DFT results

At the PBEsol+DMFT at 600 K with a fixed double counting, paramagnetic level, PdMnAs (P4/nmm) (double counting: fixed, kelvin: 600) shows a gap in the paramagnetic DMFT spectral function of 0.0 eV, a largest PM-state long-lived site magnetic moment along one axis calculated with DMFT of 3.8 μ_B and a largest single-axis instantaneous local moment from dynamical mean-field theory of 3.90 μ_B.
At the PBEsol+DMFT at 600 K with a fixed double counting, paramagnetic level, Co23Lu6 (Fm-3m) (double counting: fixed, kelvin: 600) shows a gap in the paramagnetic DMFT spectral function of 0.0 eV, an effective mass enhancement from dynamical mean-field theory of 2.2, a DMFT electronic specific heat coefficient per formula unit of 449.2 mJ/(mol K²), a largest PM-state long-lived site magnetic moment along one axis calculated with DMFT of 1.4 μ_B and a largest single-axis instantaneous local moment from dynamical mean-field theory of 1.80 μ_B.
At the PBEsol+DMFT at 600 K with a fixed double counting, paramagnetic level, FeCoP (Pnma) (double counting: fixed, kelvin: 600) shows a gap in the paramagnetic DMFT spectral function of 0.0 eV, an effective mass enhancement from dynamical mean-field theory of 2.8, a DMFT electronic specific heat coefficient per formula unit of 45.3 mJ/(mol K²), a largest PM-state long-lived site magnetic moment along one axis calculated with DMFT of 1.3 μ_B and a largest single-axis instantaneous local moment from dynamical mean-field theory of 2.08 μ_B.
According to PBEsol+DMFT at 600 K with a fixed double counting, paramagnetic, V3NiS6 (C2/m) (double counting: fixed, kelvin: 600) has a gap in the paramagnetic DMFT spectral function of 0.0 eV, an effective mass enhancement from dynamical mean-field theory of 2.0, a DMFT electronic specific heat coefficient per formula unit of 60.9 mJ/(mol K²), a largest PM-state long-lived site magnetic moment along one axis calculated with DMFT of 0.9 μ_B and a largest single-axis instantaneous local moment from dynamical mean-field theory of 2.02 μ_B.